Computed values

Calculations on RaHg4 (I4/mmm, tetragonal) with r²SCAN yield a Ra 6d projected DOS at the Fermi level (states/eV per Ra atom) of 0.96 and a Hg 5d projected DOS at the Fermi level (states/eV per Hg atom) of 0.008.
With r²SCAN, we obtain for Ti5Ru6Al (Immm) a Ti 3d projected DOS at the Fermi level (states/eV per Ti atom) of 0.20, a Ru 4d projected DOS at the Fermi level (states/eV per Ru atom) of 0.11 and an Al 3p projected DOS at the Fermi level (states/eV per Al atom) of 0.23.